Q: What does HSE06+D3(BJ) give for HgNbI$_{4}$ (C2/m, no. 12)?
A: The E$_{form}$ is -0.62 eV/atom.